formula  space group  method  result
PbS  No. 176  r²SCAN+rVV10  volume of the conventional unit cell (12 atoms) 352.1 Å³; volume per atom 29.34 Å³
ordered Ga0.375Al0.625P  No. 160  GGA-PBEsol  unit cell volume (hexagonal axes) 976.3 Å³; number of atoms in the cell 48
CoPd3Ni3  R3m  GGA-PBEsol  unit-cell volume (hexagonal axes) 260.4 Å³; number of atoms in the cell 21
Fe5Al  No. 12  r²SCAN  unit-cell volume 144.2 Å³; number of atoms in the cell 12; volume per atom 12.02 Å³
PdTl2  No. 225  r²SCAN  unit-cell volume (Z = 4) 294.5 Å³
FeCu2Al4  No. 139  r²SCAN  conventional cell volume 194.9 Å³; number of formula units Z 2
In5SnSb2AsTe  P1  r²SCAN  cell volume V (Z = 1) 343.2 Å³
LiGd4H3Br8  Pm  r²SCAN  unit cell volume (16 atoms) 376.5 Å³
CoPt4Ni4  No. 139  EAM (force field)  unit cell volume 223.5 Å³; number of atoms in the cell 18
Ni2In-type Cu2In  -  GGA-PBEsol  conventional cell volume (6 atoms) 88.07 Å³; volume per atom 14.68 Å³
Nb2MoO8  No. 35  GGA-PBEsol  volume of the unit cell (Z = 2) 304.9 Å³
LaHg2  No. 191  r²SCAN  unit-cell volume (Z = 1) 80.07 Å³
Cs3Bi4  No. 71  r²SCAN+rVV10  unit-cell volume (14 atoms) 695.0 Å³
MgCu2SiOTe3  No. 8  MACE-MPA-0 (machine-learned potential)  unit-cell volume 374.7 Å³; number of atoms in the cell 16
InCu5Sn2  Amm2  GGA-PBEsol  unit cell volume (16 atoms) 253.3 Å³
Ru6Ge2Si  No. 174  HSEsol  unit-cell volume 121.3 Å³; number of formula units Z 1
PbZn3Se2Te2  No. 8  HISS  volume of the conventional unit cell (16 atoms) 453.2 Å³; volume per atom 28.33 Å³
AgIO3  No. 14  r²SCAN  volume of the unit cell 317.2 Å³; number of formula units Z 4
Ti4PdZn  No. 123  r²SCAN+rVV10  unit cell volume 94.98 Å³; number of formula units Z 1
AuSn  No. 166  PET-MAD-S 1.6 (machine-learned potential)  volume of the conventional unit cell (hexagonal axes) 138.8 Å³; number of formula units Z 3
In4Ni4Bi3Sb  P-43m  HSE06  unit cell volume 253.7 Å³; number of atoms in the cell 12; volume per atom 21.14 Å³
pyrochlore Y2Hf2O7  No. 227  r²SCAN  unit cell volume 1143 Å³; number of formula units Z 8
K4N2Br3  No. 15  r²SCAN+rVV10  conventional cell volume 1099 Å³; number of atoms in the cell 36
NaSi  I41/acd  GGA-PBE  volume of the conventional unit cell 1028 Å³; number of atoms in the cell 32
α-Hf  -  GGA-PBEsol  cell volume V 43.09 Å³; number of atoms in the cell 2
kawazulite (Bi2Te2Se)  -  r²SCAN+D3(BJ)  volume of the unit cell (hexagonal axes, Z = 3) 494.2 Å³
Zr3Co2RhCu3Si6  No. 22  MACE-MPA-0 (machine-learned potential)  cell volume V 853.2 Å³; number of atoms in the cell 60; volume per atom 14.22 Å³
AuHgPb8  No. 21  MACE-MPA-0 (machine-learned potential)  cell volume V (20 atoms) 623.0 Å³
Ga4SiC4  No. 186  r²SCAN+rVV10  conventional cell volume 213.1 Å³; number of atoms in the cell 18
Na2HgGeSSe3  Cm  PET-OMat-S (machine-learned potential)  unit cell volume 433.1 Å³; number of atoms in the cell 16; volume per atom 27.07 Å³
InAl2N3  No. 156  GGA-PBEsol  unit cell volume (Z = 1) 72.39 Å³
CoPd5  No. 189  GGA-PBEsol  conventional cell volume (6 atoms) 84.46 Å³